DFT results

With r²SCAN, we obtain for ZrTi2N in Cmmm, no. 65 a shear modulus G of 96 GPa and a Young's modulus E of 238 GPa.
Calculations on a substitutional antimony impurity at the germanium site in Sr2ZrGeO6 in Fm-3m, no. 225 (1 in every 4 substituted) with vdW-DF2 yield a ΔE_sub of 2.64 eV.